DFT results

r2SCAN predicts that Sc4Ti3WN8 (R-3m) has an average volume per atom of 10.3 Å3/atom.